Simulation summary

[DFT-HSE06] rhombohedral YNiAuZn in No. 160, +1.5% biaxial strain in the (0001) plane: lowest optical phonon frequency at Γ (imaginary shown as negative) = 85.90 1/cm
[EAM (force field)] monoclinic PtAu2 in No. 12: lowest optical phonon frequency at Γ (imaginary shown as negative) = 63.99 1/cm
[PET-OMat-S (machine-learned potential)] orthorhombic Cd2Ag3 in No. 71, -4.5% uniaxial strain along [001], other dimensions held: lowest optical phonon frequency at Γ (imaginary shown as negative) = 51.39 1/cm
[DFT-r2SCAN] CsNa2RhCl6 in R-3, at 2 GPa: lowest optical phonon frequency at Γ (imaginary shown as negative) = 49.53 1/cm, mean clamped-ion dielectric constant = 2.838, n_avg (long-wavelength limit, mean over directions) = 1.685, birefringence (n_e − n_o) = -0.065
[DFT (LDA)] hexagonal Zr2N2Se in No. 194: lowest optical phonon frequency at Γ (imaginary shown as negative) = 76.93 1/cm
[EAM (force field)] hexagonal FeCo4Pd in No. 191: lowest optical phonon frequency at Γ (imaginary shown as negative) = -80.83 1/cm
[rVV10] 1T-SnS2, +1.5% shear strain between [0001] and [11-20]: lowest optical phonon frequency at Γ (imaginary shown as negative) = 181.2 1/cm
[DFT-r2SCAN] pyrite-type ZnO2, +3% biaxial strain in the (001) plane: lowest optical phonon frequency at Γ (imaginary shown as negative) = 120.6 1/cm
[PET-OMat-S (machine-learned potential)] rhombohedral ordered K2Se0.5Te0.5 in No. 166: lowest optical phonon frequency at Γ (imaginary shown as negative) = 44.72 1/cm, κ_l,avg (300 K) = 1.228 W/mK, κ_L perpendicular to c at room temperature = 1.249 W/mK, c-axis lattice thermal conductivity at room temperature = 1.185 W/mK, direction-averaged lattice contribution to the thermal conductivity at room temperature with every element isotopically pure = 1.235 W/mK
[PET-OMat-S (machine-learned potential)] trigonal In4Ga2As3Sb3 in No. 156, -1% uniaxial strain along [1-100]: lowest optical phonon frequency at Γ (imaginary shown as negative) = 23.47 1/cm
[DFT-HSE06] hexagonal BeZn2STe2 in No. 186: lowest optical phonon frequency at Γ (imaginary shown as negative) = 30.81 1/cm
[DFT-PBEsol] AgCuCl6 in R-3: lowest optical phonon frequency at Γ (imaginary shown as negative) = 57.37 1/cm
[PET-OMAD-S (machine-learned potential)] rhombohedral Sb in No. 166: lowest optical phonon frequency at Γ (imaginary shown as negative) = 90.57 1/cm
[PET-OMat-S (machine-learned potential)] KCaBr3 in Cmcm, -2.25% biaxial strain in the (001) plane: lowest optical phonon frequency at Γ (imaginary shown as negative) = 38.45 1/cm
[PET-OMAD-S (machine-learned potential)] rhombohedral ordered In0.6Ga0.2Al0.2Sb in No. 160: lowest optical phonon frequency at Γ (imaginary shown as negative) = 27.98 1/cm, κ_l,avg (300 K) = 7.952 W/mK, κ_L perpendicular to c at room temperature = 8.956 W/mK, c-axis lattice thermal conductivity at room temperature = 5.943 W/mK, direction-averaged lattice contribution to the thermal conductivity at room temperature with every element isotopically pure = 8.005 W/mK
[rVV10] trigonal Zr2SnSSe5 in No. 156: lowest optical phonon frequency at Γ (imaginary shown as negative) = 18.52 1/cm
[DFT-HSE06] tetragonal CoPd3 in No. 123, -2% biaxial strain in the (001) plane: lowest optical phonon frequency at Γ (imaginary shown as negative) = 90.91 1/cm
[DFT-PBEsol] TaTi2N3 in P31m: lowest optical phonon frequency at Γ (imaginary shown as negative) = -88.22 1/cm
[rVV10] orthorhombic YTeBr in No. 59, +2% biaxial strain in the (001) plane: lowest optical phonon frequency at Γ (imaginary shown as negative) = 47.40 1/cm
[DFT-r2SCAN] tau-MnAl in P4/mmm, +1% uniaxial strain along [100], other dimensions held: lowest optical phonon frequency at Γ (imaginary shown as negative) = 275.5 1/cm
[PET-OMat-S (machine-learned potential)] rhombohedral Ir4Ni in No. 166, -2% biaxial strain in the (0001) plane: lowest optical phonon frequency at Γ (imaginary shown as negative) = 65.64 1/cm
[MACE-MPA-0 (machine-learned potential)] hexagonal TaPdCu in No. 187: lowest optical phonon frequency at Γ (imaginary shown as negative) = 39.59 1/cm
[r2SCAN+D3(BJ)-ATM] orthorhombic BeZn2S3 in No. 44: lowest optical phonon frequency at Γ (imaginary shown as negative) = 94.03 1/cm, mean clamped-ion dielectric constant = 5.300, n_avg (long-wavelength limit, mean over directions) = 2.302
[DFT-HSE06] cubic Rb2NaZnF6 in No. 225, on the lattice of K2NaZnF6: lowest optical phonon frequency at Γ (imaginary shown as negative) = -298.2 1/cm